Computed values

Calculations on MgF2 (110) with a Ni5Ge3 (100) overlayer with r2SCAN+rVV10 yield a shortest distance across of 2.08 Å and an interface dipole of 0.36 eV.